First-principles data

1. pyrochlore yttrium hafnate: r²SCAN n-type DOS effective mass 0.69 m_e, effective density of states at the conduction band edge at room temperature 1.4e+19 per cm³, E<sub>CB2</sub> − E<sub>CB1</sub> 1.59 eV, m<sub>h</sub>* 1.4 m_e, density-of-states mass m<sub>d</sub>* for holes 4.0 m_e, hole effective density of states (Nv) at room temperature 2e+20 per cm³
2. Y2Si9B36C (space group Cm): r²SCAN n-type DOS effective mass 0.58 m_e, effective density of states at the conduction band edge at room temperature 1.1e+19 per cm³, E<sub>CB2</sub> − E<sub>CB1</sub> 0.01 eV, m<sub>h</sub>* 0.86 m_e, density-of-states mass m<sub>d</sub>* for holes 1.6 m_e, hole effective density of states (Nv) at room temperature 5.3e+19 per cm³
3. C<sub>13</sub>H<sub>22</sub>SSi<sub>2</sub> (space group P-1): r2SCAN+rVV10 n-type DOS effective mass 3.9 m_e, effective density of states at the conduction band edge at room temperature 1.9e+20 per cm³, E<sub>CB2</sub> − E<sub>CB1</sub> 0.22 eV, m<sub>h</sub>* 9.4 m_e, density-of-states mass m<sub>d</sub>* for holes 8.4 m_e, hole effective density of states (Nv) at room temperature 6.1e+20 per cm³
4. Rb<sub>2</sub>HgPo (space group Fm-3m): r2SCAN+rVV10 n-type DOS effective mass 1.2 m_e, effective density of states at the conduction band edge at room temperature 3.4e+19 per cm³, E<sub>CB2</sub> − E<sub>CB1</sub> 0.49 eV, m<sub>h</sub>* 0.90 m_e, density-of-states mass m<sub>d</sub>* for holes 3.7 m_e, hole effective density of states (Nv) at room temperature 1.8e+20 per cm³
5. Sr<sub>3</sub>BrCl<sub>5</sub> (space group C2/m): r2SCAN+rVV10 n-type DOS effective mass 0.45 m_e, effective density of states at the conduction band edge at room temperature 7.6e+18 per cm³, E<sub>CB2</sub> − E<sub>CB1</sub> 0.45 eV, m<sub>h</sub>* 4.8 m_e, density-of-states mass m<sub>d</sub>* for holes 3.9 m_e, hole effective density of states (Nv) at room temperature 2e+20 per cm³
6. C14H14BrNO (space group P-1): r2SCAN+rVV10 n-type DOS effective mass 8.4 m_e, effective density of states at the conduction band edge at room temperature 6.1e+20 per cm³, E<sub>CB2</sub> − E<sub>CB1</sub> 0.09 eV, m<sub>h</sub>* 4.4 m_e, density-of-states mass m<sub>d</sub>* for holes 3.8 m_e, hole effective density of states (Nv) at room temperature 1.8e+20 per cm³
7. La<sub>5</sub>Nb<sub>2</sub>O<sub>12</sub> (space group C2/m): r²SCAN n-type DOS effective mass 12 m_e, effective density of states at the conduction band edge at room temperature 1.1e+21 per cm³, energy distance to the next-lowest conduction band with the same spin orientation 0.24 eV, m<sub>h</sub>* 27 m_e, density-of-states mass m<sub>d</sub>* for holes 14 m_e, hole effective density of states (Nv) at room temperature 1.4e+21 per cm³
8. C<sub>7</sub>H<sub>8</sub>N<sub>2</sub>S (space group P2<sub>1</sub>/c): r2SCAN+rVV10 n-type DOS effective mass 5.0 m_e, effective density of states at the conduction band edge at room temperature 2.8e+20 per cm³, E<sub>CB2</sub> − E<sub>CB1</sub> 0.00 eV, m<sub>h</sub>* 16 m_e, density-of-states mass m<sub>d</sub>* for holes 15 m_e, hole effective density of states (Nv) at room temperature 1.5e+21 per cm³
9. BiPtF<sub>7</sub> (space group P2<sub>1</sub>/c): r²SCAN n-type DOS effective mass 2.5 m_e, effective density of states at the conduction band edge at room temperature 1e+20 per cm³, E<sub>CB2</sub> − E<sub>CB1</sub> 0.00 eV, m<sub>h</sub>* 10 m_e, density-of-states mass m<sub>d</sub>* for holes 14 m_e, hole effective density of states (Nv) at room temperature 1.3e+21 per cm³
10. CuCoSiS<sub>4</sub> (space group Imma): r²SCAN n-type DOS effective mass 2.0 m_e, effective density of states at the conduction band edge at room temperature 7e+19 per cm³, E<sub>CB2</sub> − E<sub>CB1</sub> 0.00 eV, m<sub>h</sub>* 0.91 m_e, density-of-states mass m<sub>d</sub>* for holes 1.5 m_e, hole effective density of states (Nv) at room temperature 4.5e+19 per cm³
11. Cs<sub>5</sub>HI<sub>4</sub> (space group I4): r2SCAN+rVV10 n-type DOS effective mass 1.6 m_e, effective density of states at the conduction band edge at room temperature 5e+19 per cm³, E<sub>CB2</sub> − E<sub>CB1</sub> 0.16 eV, m<sub>h</sub>* 7.6 m_e, density-of-states mass m<sub>d</sub>* for holes 9.8 m_e, hole effective density of states (Nv) at room temperature 7.7e+20 per cm³
12. Cu<sub>2</sub>F<sub>5</sub> (space group C2/c): r²SCAN n-type DOS effective mass 3.0 m_e, effective density of states at the conduction band edge at room temperature 1.3e+20 per cm³, energy distance to the next-lowest conduction band with the same spin orientation 0.40 eV, m<sub>h</sub>* 2.8 m_e, density-of-states mass m<sub>d</sub>* for holes 7.9 m_e, hole effective density of states (Nv) at room temperature 5.5e+20 per cm³